At the DFT-r2SCAN level, MnFePt2Ni4 (Pmm2) (remark: another spin order may be lower) shows a total magnetization per formula unit of 10.54 μ_B.
At the DFT-PBEsol level, NdIrSb (I4_1md) (remark: another spin order may be lower) shows a total spin moment per formula unit of 3.13 μB.
At the DFT-r2SCAN level, Ti3MoC4 (R-3m) shows a net moment per formula unit of 0.00 μB.
At the DFT-r2SCAN level, BeSiB2O6 (Fdd2) shows a magnetic moment per formula unit of 0.00 μB.